At the r2SCAN level, AlTi3N5 (space group P3m1) shows an energy of formation of -1.62 eV/atom.
At the r²SCAN+U level, a neutral Sr monovacancy in SrCo2P2O8 (space group P-1, #2) (Sr-rich) shows a defect formation energy of 10.47 eV.